[r2SCAN+rVV10] Lu2SbO2 (I4/mmm): net moment per formula unit = 0.00 μB
[r2SCAN meta-GGA] Th4CN3 (Pm-3m, cubic): total magnetic moment per formula unit = 0.00 μB
[DFT (PBE)] CsRhAuAs (P4/nmm): magnetic moment = 0.00 μB per formula unit
[r2SCAN+rVV10] tetragonal KN3 (I4/mcm): net magnetic moment = 0.00 μB per formula unit
[r2SCAN meta-GGA] ZrNb7Ga24 (P4/mmm): magnetic moment = 0.00 μB per formula unit
[r2SCAN+rVV10] Sm2MgSe4 (Fd-3m, cubic) (remark: 4f moments left out): net moment = 0.00 μB/formula unit
[DFT (PBEsol)] MnFePd2Ni4 (Pmm2, orthorhombic) (remark: another spin order may be lower): net moment per formula unit = 9.67 μB
[r2SCAN+U] K3CrO4 (Fmm2, orthorhombic): net moment per formula unit = 0.00 μB